Calculations on Co5In2Ni (R3m) with PET-OMat-S (machine-learned potential) yield a conventional cell volume (hexagonal axes, Z = 3) of 330.5 Å³ and a volume per atom of 13.77 Å³.

Calculations on Cu3NiSe2S2 (Cmm2) with HSE06 yield a conventional cell volume (Z = 2) of 334.5 Å³ and a volume per atom of 20.91 Å³.

With PBE, we obtain for rock salt calcium sulfide a conventional cell volume (8 atoms) of 186.8 Å³.

With r2SCAN+rVV10, we obtain for Sc2TiB6 (P6/mmm) a conventional cell volume of 85.58 Å³ and a number of atoms in the cell of 9.

With r2SCAN, we obtain for Ti2CO (R-3m) a conventional cell volume (hexagonal axes, Z = 3) of 119.9 Å³.

Calculations on TaMo2SnS8 (P-6m2) with LDA yield a conventional cell volume (Z = 1) of 218.8 Å³ and a volume per atom of 18.23 Å³.

Calculations on Ho5Co21B4 (P6/mmm) with PBE yield a conventional cell volume (30 atoms) of 376.5 Å³.

With AM05, we obtain for dicalcium nitride (R-3m) a conventional cell volume (hexagonal axes) of 210.2 Å³, a number of formula units Z of 3 and a volume per atom of 23.36 Å³.

With MACE-MPA-0 (machine-learned potential), we obtain for Nb2VN3 (Immm) a conventional cell volume of 123.0 Å³ and a number of formula units Z of 2.

Calculations on MgAs2 (P21/m) with PET-OMat-S (machine-learned potential) yield a conventional cell volume (Z = 2) of 136.2 Å³.

Calculations on CdHgO2 (R-3m) with r2SCAN yield a conventional cell volume (hexagonal axes) of 197.1 Å³, a number of formula units Z of 3 and a volume per atom of 16.42 Å³.

Calculations on BaSrFeTaO6 (F-43m) with HSE06 (remark: not the ground state) yield a conventional cell volume of 516.6 Å³ and a number of atoms in the cell of 40.